Al2GaP2As [P3m1] by GFN1-xTB (tight binding) -> volume of the conventional unit cell (6 atoms) 131.7 Å³
CNbTa [Pm, No. 6] by DFT-PBE -> volume of the conventional unit cell (Z = 4) 168.8 Å³
In2S3SeZn [P2/m, No. 10] by r²SCAN+rVV10 -> unit cell volume (Z = 2) 332.1 Å³
GeIr [Pnma, No. 62] by DFT-r2SCAN -> cell volume V (Z = 4) 125.2 Å³, volume per atom 15.64 Å³